DFT results

According to r2SCAN, Mg2MnPd5 (Pbam) has a magnetic moment of 0.00 μB per formula unit.
According to r2SCAN, monoclinic Sm₄Be₂Al₂O₁₁ (C2) (remark: 4f moments left out) has a total magnetic moment of 0.00 μB/formula unit.
At the PBEsol level, trigonal Au₂Ni₂In (P3m1) (remark: another spin order may be lower) shows a net magnetic moment of 0.72 μB/formula unit.
According to r²SCAN+rVV10, LuOCl (P4/nmm) has a magnetic moment per formula unit of 0.00 μB.
At the r2SCAN level, LuPt (Cmcm) shows a total spin moment per formula unit of 0.00 μB.
According to r2SCAN, hexagonal KTlSeO₃ (P6₃) has a total spin moment per formula unit of 0.00 μB.
At the PBEsol level, filled β-Mn-type Mo₃Re₂C shows a net magnetic moment of 0.00 μB per formula unit.
At the r²SCAN+rVV10 level, cubic SrLaNi₄ (F4̄3m) shows a net moment per formula unit of 0.00 μB.